CaAs2O6 (P-31m, #162), at 600 K by r²SCAN → lattice thermal conductivity along the a axis within a single 100 nm grain 8.2 W/mK, phonon thermal conductivity in the b direction inside one 100 nm grain 8.2 W/mK, lattice contribution to the thermal conductivity along c within one grain of size 100 nm 2.9 W/mK
MnNiTeO6 (P42nm, #102), at 300 K by r2SCAN+U → lattice thermal conductivity along the a axis within a single 100 nm grain 13 W/mK, phonon thermal conductivity in the b direction inside one 100 nm grain 13 W/mK, lattice contribution to the thermal conductivity along c within one grain of size 100 nm 14 W/mK